r²SCAN predicts that C2MoSc [P6_3/mmc, hexagonal] has an elastic stiffness constant C11 of 454 GPa, an elastic stiffness constant C12 of 131 GPa, an elastic stiffness constant C13 of 176 GPa, an elastic stiffness constant C33 of 419 GPa and an elastic stiffness constant C44 of 48.8 GPa. r²SCAN predicts that GeRhSm [Pnma, orthorhombic] has a bulk modulus K of 118 GPa. r²SCAN gives K2Po(OH)6 [R-3] a magnitude of C_Q(H) of 0.241 MHz and a highest zero-field quadrupole resonance frequency of the H nuclei of 0.183 MHz. r²SCAN gives Ba2Pt4AgZn3 [P-4m2] a width of the energy range where the principal components of Re ε differ in sign of 0.00 eV and a mean imaginary part of the interband dielectric function from 800 to 2500 nm of 34. r2SCAN with HSE06 band edges gives Zr replacing Y in YAP (AlO3Y) (growth conditions most conducive to defect formation) a formation energy ΔE_f with the Fermi level at the center of the bandgap of 0.22 eV. PBEsol predicts that chalcopyrite CuGaS2 [I-42d, tetragonal] ([110] axis strained uniaxially by -3%) has a minimum optical phonon frequency ω_min at the Γ point (imaginary modes negative) of 83.35 cm^-1. Experiment gives BiSbSe2Te (phase not stated) a band gap of 0.3 eV (single crystal, approximate, bulk gap of topological insulator). r2SCAN+D3(BJ) predicts that BiSbSe2Te [R3m, rhombohedral] has a theoretical largest energy gap near the Fermi level of 0.767 eV and a theoretical E_LUMO − E_HOMO of 0.767 eV. PBEsol+SOC predicts that GeHf [Fm-3m, cubic] has a plasma energy ħω_p of 2.1 eV, a v_F,rms of 0.42 ×10⁶ m/s, a N_↑(E_F) + N_↓(E_F) of 0.18 per eV per atom, an electron-phonon coupling parameter λ_ep of 0.19, a transport electron-phonon coupling constant of 0.18 and a λ_tr-weighted median phonon energy of 10 meV. r²SCAN predicts that CeCu2Zn3 [P6/mmm, hexagonal] has a DOS(E_F) of 0.65 per eV per atom. vdW-DF-cx predicts that K3P [P6_3/mmc, hexagonal] (+3.6% (0001) biaxial strain) has an atomic volume of 37 A^3/atom. r2SCAN+rVV10 with HSE06 band edges predicts that a BaF2 (111) [Fm-3m]/Si3N4 (10-10) [P6_3/m] junction has a hole barrier from BaF2 into Si3N4 of -2.88 eV and an electron barrier from Si3N4 into BaF2 of 0.164 eV. r2SCAN with HSE06 band edges predicts that a Sb-on-Mg antisite defect in hexagonal perovskite Ba3MgO9Sb2 (remark: further charges may be stable) has a (3+/+) transition level above the valence band of 2.68 eV and a (3+/+) transition level below the conduction band of 2.14 eV. r2SCAN+rVV10 predicts that Bi2InLa6Te3 [C2/m, monoclinic] has an elastic stiffness constant C44 of 58.6 GPa, an elastic stiffness constant C55 of 23.4 GPa, an elastic stiffness constant C66 of 18.8 GPa, an elastic stiffness constant C15 of 18.0 GPa, an elastic stiffness constant C25 of -9.6 GPa and an elastic stiffness constant C35 of -7.0 GPa. r2SCAN+SOC gives Ti8Mo2Fe [C2/m] a spin magnetization of 0.21 T. HSE06 predicts that Ni3Se8Ta2 [Pbam, orthorhombic] has a theoretical bandgap energy of 0.8 eV. r²SCAN predicts that BaN5O3ScTi5 [I4/mmm, tetragonal] has a ΔE_f of -2.5 eV/atom. SevenNet-0 (machine-learned potential) gives BaO4Sr [C2/m, monoclinic] an atomic volume of 16 A^3/atom. r2SCAN+rVV10 gives the (010) face of CdHgTe2 [Pmn2_1, orthorhombic] (terminated by a half-occupied layer of HgTe over HgTe, from the bulk band edges) a surface EA of 4.9 eV. HSE06+D3(BJ) gives C30H32N2O2 [P-1, triclinic] (remark: doubtful: the cell isn't fully relaxed) a theoretical bandgap energy of 1.4 eV. LDA predicts that AgCoCuTi [F-43m, cubic] has a DOS within ~0.2 eV of E_F of 0.934 states/eV per atom, a mean magnitude of the group velocity on the Fermi surface of 2.779 10⁵ m/s and a largest atomic spin magnetic moment of 0.000 μB. r²SCAN gives C2NbV [R-3m, rhombohedral] an atomic volume of 10 A^3/atom. isotropic Eliashberg theory in r2SCAN predicts that CuNb2Ti [P4/nmm, tetragonal] (spin-orbit: if heavy) has a superconducting T_c within the isotropic approximation to Eliashberg theory of 14.7 K. HSE06+D3 gives BaOBr [C2/m] a minimum optical phonon frequency ω_min at the Γ point (imaginary modes negative) of 53.80 cm^-1. r2SCAN+rVV10 predicts that C18H13FO2 [P2_1, monoclinic] has a m*_h,b of 1.6 mₑ and a hole effective mass along the a axis of 3.6 mₑ. r²SCAN gives ScNb2O6 [P21] (+2% uniaxial strain along [100]) a theoretical bandgap energy of 0.0 eV. r2SCAN+SOC predicts that conduction electrons in BaN2Zr [P4/nmm, tetragonal] has a Seebeck coefficient S at T = 300 K and doping concentration 1e+18 cm⁻³ of -458 μV/K, a Seebeck coefficient S at T = 300 K and doping concentration 1e+19 cm⁻³ of -260 μV/K and a Seebeck coefficient S at T = 300 K and doping concentration 1e+20 cm⁻³ of -76 μV/K. r2SCAN+rVV10 gives a NbN (100) [Fm-3m]/Rb2TeCl6 (100) [Fm-3m] junction a minimum interfacial distance of 2.51 Å and an interface dipole of -0.726 eV. r²SCAN predicts that Ba2Mg4Ge3Si [P-4m2] has a (ρλ)_max (worst transport axis) of 744 ×10⁻¹⁶ Ω m². r2SCAN with HSE06 band edges predicts that Cl replacing O in Al4O8Si [C2/m, monoclinic] (4i site at (0.36, 0, 0.54), under the growth conditions most favorable for the defect) has a formation energy ΔE_f with the Fermi level at the center of the bandgap of 2.02 eV. HSE06+SOC gives BiTeSe [C2/m] a 300 K conductivity-to-relaxation-time ratio (undoped) of 0.35 ×10¹⁸ per Ω m s, a 600 K conductivity-to-relaxation-time ratio (undoped) of 1.7 ×10¹⁸ per Ω m s and a 900 K conductivity-to-relaxation-time ratio (undoped) of 4.5 ×10¹⁸ per Ω m s. r2SCAN+SOC predicts that holes in BaIn2Te4 [Cccm] (remark: The undoped crystal's own electrons and holes change the coefficient by 10 μV/K or more up to 10¹⁸ per cm³ at 900 K, and the second set's often at heavier doping and lower temperature too. Those values hang on the gap, and on giving electrons and holes the same relaxation time. r2SCAN usually makes a gap too narrow. HSE06 gives these bands a gap of 1.40 eV) has a Seebeck coefficient S at T = 900 K and doping concentration 1e+18 cm⁻³ of 648 μV/K, a Seebeck coefficient S at T = 900 K and doping concentration 1e+19 cm⁻³ of 487 μV/K, a Seebeck coefficient S at T = 900 K and doping concentration 1e+20 cm⁻³ of 291 μV/K and a Seebeck coefficient S at T = 900 K and doping concentration 1e+21 cm⁻³ of 109 μV/K. r²SCAN gives Ga7Ir3 [Im-3m, cubic] (remark: metallic, and in good metals electrons carry most of the heat) a Pugh ratio (K/G) of 3.00, a longitudinal wave velocity of 4.28 km s⁻¹, a v_t of 2.06 km s⁻¹, a v_m of 2.31 km s⁻¹, a Debye temperature (Θ_D) of 268 K and a minimum lattice thermal conductivity κ_min of 0.71 W m-1 K-1.